{"compound": "Cu2TlAlSeS3", "space_group": "P1", "method": "DFT-LDA", "unit cell volume [Å³]": 161.2, "number of atoms in the cell": 8}
{"compound": "Ag₂Te₃", "space_group": "R-3m, No. 166", "method": "r²SCAN+D3(BJ)-ATM+SOC", "cell volume (hexagonal axes, 15 atoms) [Å³]": 383.4, "volume per atom [Å³]": 25.56}